{"compound": "TiYLa", "space_group": "P4/nmm, tetragonal", "method": "r²SCAN", "energy of formation [eV/atom]": 0.10}
{"compound": "NaGeI3", "space_group": "P2_1/m, monoclinic", "method": "r²SCAN+rVV10", "energy of formation [eV/atom]": -0.74}
{"compound": "Sc2Sb", "space_group": "P4/nmm", "method": "r²SCAN", "energy of formation [eV/atom]": -0.90}
{"compound": "MnKRbI4", "space_group": "P2_1/m, monoclinic", "method": "r²SCAN+U+rVV10", "energy of formation [eV/atom]": -1.33}
{"compound": "Sc2Bi2BaSe7", "space_group": "R32, rhombohedral", "method": "LDA", "remark": "doubtful: it includes the strain energy of another functional's geometry", "energy of formation [eV/atom]": -0.89}
{"compound": "BiP5", "space_group": "P2_1/m, monoclinic", "method": "r²SCAN", "energy of formation [eV/atom]": 0.04}
{"compound": "Mg3Cu4", "space_group": "I4/mmm", "method": "r²SCAN", "energy of formation [eV/atom]": -0.03}
{"compound": "TcLiF5", "space_group": "C2/c, monoclinic", "method": "r²SCAN", "energy of formation [eV/atom]": -2.65}
{"compound": "Ho2PdO4", "space_group": "Cmce", "method": "r²SCAN+rVV10", "energy of formation [eV/atom]": -3.02}
{"compound": "InGaPSb", "space_group": "I2_12_12_1, orthorhombic", "method": "MACE-MPA-0 (machine-learned potential)", "energy of formation [eV/atom]": -0.19}
{"compound": "CdPb2Te3", "space_group": "Immm, orthorhombic", "method": "r²SCAN+rVV10", "energy of formation [eV/atom]": -0.45}
{"compound": "LiNaH2", "space_group": "R-3m, rhombohedral", "method": "r²SCAN", "energy of formation [eV/atom]": -0.33}
{"compound": "AlInScN3", "space_group": "P-3m1, trigonal", "method": "PET-OMAD-S (machine-learned potential)", "energy of formation [eV/atom]": -1.02}
{"compound": "CsRbH2Br3Cl", "space_group": "C2", "method": "rSCAN", "remark": "doubtful: it includes the strain energy of another functional's geometry", "energy of formation [eV/atom]": -1.31}
{"compound": "monoclinic BiBaO3", "space_group": "C2/m, monoclinic", "method": "r²SCAN", "energy of formation [eV/atom]": -2.00}
{"compound": "CrSc3O6", "space_group": "R-3, rhombohedral", "method": "r²SCAN+U", "energy of formation [eV/atom]": -3.56}